DFT results

Within r2SCAN, of the electrons alone, at long wavelengths, cubic lanthanum oxide fluoride (LaOF) (F-43m) is found to have a RI of 1.882 and an optical anisotropy Δn of 0.000.
Within r2SCAN, of the electrons alone, at long wavelengths, PrInO3 (Pnma) is found to have a RI of 2.106 and an optical anisotropy Δn of 0.050.
Within PBEsol, of the electrons alone, at long wavelengths, monoclinic copper tantalum nitride (CuTaN2) (P2_1/m) is found to have a RI of 3.661 and an optical anisotropy Δn of 0.486.
rhombohedral NaNbWO6 (R3) was studied in r2SCAN, of the electrons alone, at long wavelengths, where its RI equals 2.244 and its optical anisotropy Δn equals 0.107.
Cs2Y2W3O13 (P63/mmc) was studied in r2SCAN, of the electrons alone, at long wavelengths, where its RI equals 1.689 and its optical anisotropy Δn equals 0.002.
Na2HgO2 (I4/mmm) was studied in r2SCAN, of the electrons alone, at long wavelengths, where its RI equals 1.858 and its optical anisotropy Δn equals 0.185.
Within r2SCAN, of the electrons alone, at long wavelengths, monoclinic lithium magnesium germanate (Li2MgGeO4) (P2/c) is found to have a RI of 1.811 and an optical anisotropy Δn of 0.052.
β-strontium carbodiimide (R-3m) was studied in r2SCAN, of the electrons alone, at long wavelengths, where its RI equals 1.737 and its optical anisotropy Δn equals 0.410.